Computed values

crystal & symmetry & case & method & S (AMSET, p = 10¹⁹ cm⁻³, T = 600 K) [uV/K] & AMSET-calculated p-type power factor maximized over carrier concentration at 600 K [μW/(cm K²)] & maximum p-type power factor along the best axis at 600 K from AMSET [μW/(cm K²)] & ratio of the maximum p-type power factor along the best axis to the worst-axis power factor at the same carrier concentration (AMSET, 600 K) & maximum p-type thermoelectric figure of merit at 600 K (assumed κ$_L$) \\
\hline
ordered ZnSb$_{0.5}$As$_{0.5}$ & Pca2$_1$, #29 & temperature: 600, bands: hse06, carriers: holes, doping: 19 & AMSET without the carriers' screening of phonons (r2SCAN's bands fitted to HSE06's, with spin-orbit coupling) & 233 & 17.1 & 26.5 & 2.2 & 0.65 \\